Calculated properties

Compound; Theory; Vibrational Helmholtz free energy at 50 K [meV/atom]; Vibrational Helmholtz free energy at 100 K [meV/atom]; Vibrational Helmholtz free energy at 200 K [meV/atom]; Vibrational Helmholtz free energy at 298 K [meV/atom]; Vibrational Helmholtz free energy at 600 K [meV/atom]; Vibrational Helmholtz free energy at 1000 K [meV/atom]
byströmite (MgSb2O6); r2SCAN meta-GGA; 77; 77; 70; 58; -14; -164